Calculated properties

Ba₂SbTe₅ in I4mm was studied in r²SCAN+rVV10, where its bulk elastic modulus equals 38 GPa.
Experiment gives PbSe (Fm-3m) a bulk modulus of 47.7 GPa (cubic, from single-crystal elastic constants). rock-salt PbSe was studied in r²SCAN+rVV10, where its bulk elastic modulus equals 55 GPa.
Within GGA-PBEsol, AgAlTeSe in I2₁2₁2₁ is found to have a bulk elastic modulus of 54 GPa.
Rb₂ZrAs₂S₆ in P-3 was studied in r²SCAN+rVV10, where its bulk elastic modulus equals 35 GPa.
Cd₄SSe₂Te in P4/mmm was studied in PET-MAD-S 1.6 (machine-learned potential), where its bulk elastic modulus equals 60 GPa.
Within r²SCAN+U, Na4CoO3 in Cc is found to have a bulk elastic modulus of 52 GPa.
Within r²SCAN+rVV10, Ti₃AlB₄ (titanium aluminum boride) in P-6m2 is found to have a bulk elastic modulus of 193 GPa.
Na2Ba2(O2)3 in P21/c was studied in r²SCAN, where its bulk elastic modulus equals 63 GPa.
Within r²SCAN+U, La₃Co₂ScO₉ (lanthanum cobalt scandium oxide) in P-3m1 is found to have a bulk elastic modulus of 194 GPa.
Within r²SCAN, ThRu₃C (thorium ruthenium carbide) in Pm-3m is found to have a bulk elastic modulus of 235 GPa.
Within MACE-MPA-0 (machine-learned potential), HfV₂N₃ (hafnium vanadium nitride) in P2₁/m is found to have a bulk elastic modulus of 198 GPa.
Within r²SCAN, Ba₅Bi₃O (barium bismuth oxide) in I4/mcm is found to have a bulk elastic modulus of 27 GPa.
Within r²SCAN, intermetallic Sc₆Ag₅Bi in Immm is found to have a bulk elastic modulus of 83 GPa.
Within r²SCAN, BaMg₂Zn₂Ge₂ (barium magnesium zinc germanide) in R-3m is found to have a bulk elastic modulus of 49 GPa.
Within r²SCAN+rVV10, tetragonal CsAuBr₃ perovskite is found to have a bulk elastic modulus of 19 GPa.
intermetallic Mg₃NiPd₂ in P4/mmm was studied in r²SCAN, where its bulk elastic modulus equals 101 GPa.
Measurements on KCN (NaCl type, Fm-3m) find a bulk modulus of 14.3 GPa. Within rev-vdW-DF2, Reuss's bound, as under hydrostatic pressure, KCN in Pmmn is found to have a bulk elastic modulus of 17 GPa.
intermetallic Mg₃Ag₄Al in R-3m was studied in r²SCAN, where its bulk elastic modulus equals 80 GPa.
Within r²SCAN+U, Ni₂Rh₃O₈ (nickel rhodium oxide) in C2/m is found to have a bulk elastic modulus of 143 GPa.
Within PET-OMat-S (machine-learned potential), NaBe₄Sb₃ (sodium beryllium antimonide) in R-3m is found to have a bulk elastic modulus of 40 GPa.
Zr6PtBi2 in P-62m was studied in r²SCAN, where its bulk elastic modulus equals 117 GPa.
Within r²SCAN, stillwellite-type LaSiBO₅ in P3₁ is found to have a bulk elastic modulus of 148 GPa.
Within HSE06, YCr₂AlO₆ (yttrium chromium aluminum oxide) in R3 is found to have a bulk elastic modulus of 209 GPa.
intermetallic V₃Mn₄Ga in Pmmm was studied in r²SCAN, where its bulk elastic modulus equals 92 GPa.